DFT results

At the HSE06 level, elpasolite-type GaNaK₂F₆ [#225] shows a theoretical band gap of 8.71 eV.
According to r2SCAN+rVV10, a Bi(011̄2)/BaAg₂(011) junction has a work of separation of 0.974 J/m², a shortest distance across of 2.94 Å and a contact potential of 1.65 eV.
At the r2SCAN with HSE06 band edges level, N_O in orthorhombic ZnSO₄ (anhydrous zinc sulfate) [#62] (site 4c at 0.35 0.25 0.45, in the growth that favours it most) (remark: By its imaginary polar vibration the perfect crystal would distort at 0 K, and these numbers are for the undistorted form) shows a formation energy with Fermi level at valence band top (charge 0) of 3.41 eV and a formation energy with Fermi level at valence band top (charge -1) of 5.70 eV.
At the HSE06 level, trigonal Re₂CoO₈ [#164] shows a sizes of the largest moments within atomic spheres (Co) of 2.64 μB.
At the r2SCAN level, Sc4MgRu5 [P4/mmm] shows a volume of 16.1 Å³ per atom.
According to r2SCAN+rVV10, orthorhombic YCeTe₆ [#38] has a formation energy of -1.12 eV per atom.
At the r2SCAN+rVV10 level, melt-quenched amorphous In₀.₅₃Ga₀.₂₁Zn₀.₁₆Sn₀.₁O₁.₄₇ (remark: a learned potential made the glass) shows a density of 6.41 g/cm³.
At the r2SCAN+U level, monoclinic Mn₂O₅P [#15] shows a formation energy of -2.30 eV per atom.
According to r2SCAN, NdPd2Ge [Pnma] has a resistivity times mean free path along worst axis of 57.0 ×10⁻¹⁶ Ω m².
At the PBEsol level, tetragonal HgNi₂FeN [#123] shows a net magnetic moment of 0.41 μB per atom.
At the HSE06 level, monoclinic Er₂O₆S [#15] (remark: 4f levels left out) shows a theoretical least direct gap of 7.26 eV.
According to the RPA on formation and cohesion (on r2SCAN's orbitals), Heusler GaFeCo₂ has a cohesive energy by the RPA of 4.09 eV per atom.